First-principles data

An Al-on-Zn antisite (AlZn) in AlZnAsS in R3m, no. 160 (under the most favorable growth conditions for the defect) was studied in r2SCAN with HSE06 band edges, where its ΔH_f (E_F = E_VBM + E_g/2) equals 0.33 eV.
Ru₂CaBa₃O₉ in P-3m1, no. 164 was studied in r²SCAN, where its dω/dP of the highest-frequency phonon equals 6.1 cm-1/GPa, its mode Grüneisen parameter of the highest-frequency phonon equals 1.03, its minimum mode Grüneisen parameter for frequencies at or above 50 cm-1 equals 0.53 and its bulk modulus (K) equals 132 GPa.
Within r²SCAN, Au₃Cu₂ in C2/m, no. 12 is found to have a density of electronic states at ε_F of 0.28 per eV per atom.
Within r²SCAN, AlIn₂AuBa in I4mm, no. 107 is found to have an interband contribution to ε_2 at 3 eV of 14 and an interband contribution to ε_2 at 5 eV of 4.7.
Measurements on TlI (Pm-3m) find a zone-centre TO phonon of 52 cm⁻¹ (CsCl type). Within r2SCAN+D4, cubic TlI is found to have a zone-center transverse-optic mode frequency ω_TO of 24.6 cm⁻¹.
Mg4IrAu3 in P4/mmm was studied in r²SCAN, where its density of electronic states at ε_F equals 0.25 per eV per atom.
Within r2SCAN+U, Mo₂Ca₃O₇ in Cc, no. 9 is found to have a B/G of 2.30, a speed of longitudinal sound waves of 7.29 km s⁻¹, a shear-wave speed c_s of 3.83 km s⁻¹, an average sound velocity of 4.28 km s⁻¹, a T_D of 546 K and a glass limit of κ_lat of 1.5 W/mK.
Within r²SCAN, PrSO₄Cl in P2₁/c, no. 14 is found to have a frequency of the highest phonon mode of 1289 cm⁻¹, a highest LO phonon frequency at Γ of 1286 cm⁻¹, a mean vibrational frequency of 432 cm⁻¹, a Debye temperature θ_D from the average phonon frequency of 829 K, a largest phonon band gap of 321 cm⁻¹ and a zero-point energy correction of 80.4 meV per atom.